Calculated properties

pseudo-hollandite Cr5TlSe8 / GGA-PBE / unit cell volume (28 atoms) 596.1 Å³
PdNiSi2 (space group Pmc21) / MACE-MPA-0 (machine-learned potential) / unit cell volume 107.1 Å³ / number of atoms in the cell 8
Al2Tl4Mg2Ca (space group C2/m, #12) / MACE-MPA-0 (machine-learned potential) / volume of the unit cell 463.1 Å³ / number of formula units Z 2
TaOI2Br (space group C2/m, #12) / r2SCAN+rVV10 / cell volume 584.0 Å³ / number of formula units Z 4
Be3PbO4 (space group P-62c, #190) / MACE-MPA-0 (machine-learned potential) / cell volume (Z = 2) 171.6 Å³ / volume per atom 10.73 Å³
ordered HfSnSe0.5S0.5 (space group P4mm, #99) / GGA-PBEsol / cell volume V (6 atoms) 122.3 Å³
CsAgI2 (space group P4/nmm) / GGA-PBEsol / cell volume V (Z = 2) 324.1 Å³ / volume per atom 40.51 Å³
Cu4RhMo (space group F-43m, #216) / SCAN / conventional cell volume 294.8 Å³ / number of atoms in the cell 24
Ti2CSb (space group P63/mmc, #194) / HISS / volume of the conventional unit cell (Z = 2) 115.7 Å³
NiUBa2O6 (space group Fm-3m, #225) / GGA-PBEsol / volume of the conventional unit cell 561.7 Å³ / number of atoms in the cell 40
Sn2Ag15Ba2 (space group R-3m, #166) / r²SCAN / cell volume (hexagonal axes, Z = 3) 1214 Å³
CuAu7 (space group Fmmm, #69) / HSE / volume of the conventional unit cell 543.2 Å³ / number of formula units Z 4
tantalum trialuminide (space group Pm-3m, #221) / r²SCAN / unit cell volume 62.64 Å³ / number of formula units Z 1 / volume per atom 15.66 Å³
cubic mercury telluride (space group F-43m, #216) / LDA / unit cell volume 265.8 Å³ / number of atoms in the cell 8 / volume per atom 33.23 Å³
SnGa2Co2 (space group P-3m1, #164) / HSE12 / volume of the conventional unit cell (5 atoms) 72.37 Å³ / volume per atom 14.47 Å³
RhSc6Te2 (space group P-62m, #189) / GGA-PBE / conventional cell volume 199.7 Å³ / number of formula units Z 1
TaRu2Nb (space group Fm-3m, #225) / GGA-PBEsol / volume of the unit cell 247.4 Å³ / number of formula units Z 4 / volume per atom 15.46 Å³
indium antimonide / r²SCAN / cell volume (8 atoms) 282.0 Å³
ordered CdSe0.25Te0.75 (space group I-42m, #121) / r2SCAN+D3(BJ)-ATM / cell volume V (16 atoms) 529.3 Å³
AlCo6B6 (space group Cmmm, #65) / r²SCAN / volume of the unit cell (26 atoms) 211.6 Å³
Cu3KRb2AsP (space group R3m, #160) / PET-OMAD-S (machine-learned potential) / unit-cell volume (hexagonal axes) 604.6 Å³ / number of formula units Z 3
ThCr2Si2-type Ir2SmSi2 / r²SCAN / volume of the conventional unit cell (Z = 2) 167.6 Å³
TaCu2AgSe4 (space group P-42m, #111) / r2SCAN+rVV10 / cell volume (8 atoms) 193.4 Å³
VAgK2Se4 (space group Fddd, #70) / AM05 / volume of the unit cell 1864 Å³ / number of formula units Z 8
Zn2Hg2CdS5 (space group C2221, #20) / PET-OMAD-S (machine-learned potential) / unit cell volume 903.0 Å³ / number of formula units Z 4
ordered Sn0.5Si0.25Ge0.25O2 (space group Pmmm, #47) / PET-OMat-S+D3(BJ) (machine-learned potential) / cell volume V (12 atoms) 127.9 Å³ / volume per atom 10.66 Å³
VRhSn (space group F-43m) / PET-MAD-S 1.6+D3(BJ) (machine-learned potential) / cell volume (Z = 4) 215.2 Å³
paraelectric lithium niobate (space group R-3c, #167) / SevenNet-0 (machine-learned potential) / volume of the unit cell (hexagonal axes) 334.7 Å³ / number of formula units Z 6
Ti2KCs5O7 (space group Pc, #7) / r²SCAN / cell volume (30 atoms) 699.6 Å³ / volume per atom 23.32 Å³
Al2Ir3Mo (space group P4/mmm, #123) / r²SCAN / volume of the unit cell 83.10 Å³ / number of atoms in the cell 6
La3LiSiS7 (space group P63, #173) / r2SCAN+rVV10 / conventional cell volume (24 atoms) 533.0 Å³
Sn3CoEr5 (space group P63/mcm, #193) / GGA-PBE / volume of the unit cell 457.0 Å³ / number of formula units Z 2 / volume per atom 25.39 Å³